Simulation summary

Within HSE06, H6 Li1 Na2 Rh1(1 1 0) surface [Fm-3m, No. 225] (t<sub>film</sub> = 7.6 Å) is found to have an extent of the slab's atomic coordinates along the surface normal of 7.496 Å and a smallest interatomic separation of 1.612 Å.